{"compound": "ScSb3Te6", "space_group": "R-3m, No. 166", "method": "r²SCAN+rVV10", "gravimetric heat capacity (T = 300 K) [J/(g K)]": 0.210}